1. triclinic C18H17BrO2S (#2): r2SCAN+rVV10 valence-band separation Ev1 − Ev2 0.00 eV